* lead chloride (PbCl2) [P2_1/m], under biaxial strain of +0.5% in the (100) plane: HSE06+BSE ground-state direct-exciton binding energy 0.596 eV, refractive index n at 589 nm with electron-hole interaction 2.374 [experiment: unstrained PbCl2 (Pnma): refractive index = 2.217 (293 K)]
* BaPbBO3Br [P3], under biaxial strain of -2.4% in the (0001) plane: HSE06+BSE ground-state direct-exciton binding energy 1.121 eV, lowest optically allowed excitonic transition energy 4.310 eV, refractive index n at 589 nm with electron-hole interaction 1.998
* NaSrSnNbO6 [F-43m]: HSE06+BSE ground-state direct-exciton binding energy 1.191 eV, refractive index n at 589 nm with electron-hole interaction 2.103
* pyrochlore-type Sc2Si2O7, at 4 GPa: HSE06+BSE ground-state direct-exciton binding energy 0.799 eV, lowest optically allowed excitonic transition energy 5.157 eV, refractive index n at 589 nm with electron-hole interaction 2.063 [experiment: Sc2Si2O7 (thortveitite, C2/m) at ambient pressure: refractive index = 1.756 (single crystal, at 589 nm, least principal value)]
* scheelite SrWO4 [I4_1/a], +4.5% shear, axes [001] and [100]: G0W0+BSE ground-state direct-exciton binding energy 1.799 eV, lowest optically allowed excitonic transition energy 5.648 eV, refractive index n at 589 nm with electron-hole interaction 1.874 [experiment: unstrained SrWO4 (scheelite, I41/a): refractive index = 1.8897 (single crystal, at 632.8 nm, in the basal plane, minimum deviation prism)]
* C2H4N2S2 [P2_1/c]: HSE06+BSE ground-state direct-exciton binding energy 1.427 eV, lowest optically allowed excitonic transition energy 2.732 eV
* rubidium strontium thallium iodide (RbSr2TlI6) [R3]: HSE06+BSE ground-state direct-exciton binding energy 0.806 eV, lowest optically allowed excitonic transition energy 3.939 eV, refractive index n at 589 nm with electron-hole interaction 2.162
* Sr2Ag2AsPO8 [Amm2]: HSE06+BSE ground-state direct-exciton binding energy 0.928 eV, refractive index n at 589 nm with electron-hole interaction 1.894
* strontium aluminum niobium oxide (Sr2AlNbO6) [Fm-3m], uniaxial strain ε = -0.8% along [110]: HSE06+BSE ground-state direct-exciton binding energy 0.699 eV, refractive index n at 589 nm with electron-hole interaction 2.196
* SrHfF6 [Fm-3m], started as Fm-3m: HSE06+BSE ground-state direct-exciton binding energy 3.414 eV, lowest optically allowed excitonic transition energy 6.569 eV, refractive index n at 589 nm with electron-hole interaction 1.442
* cyclohexasulfur (S), under biaxial strain of +2.25% in the (0001) plane: HSE06+BSE ground-state direct-exciton binding energy 1.190 eV, lowest optically allowed excitonic transition energy 2.960 eV
* GaTaO4 [C2/m]: HSE06+BSE ground-state direct-exciton binding energy 1.268 eV, lowest optically allowed excitonic transition energy 5.045 eV, refractive index n at 589 nm with electron-hole interaction 2.025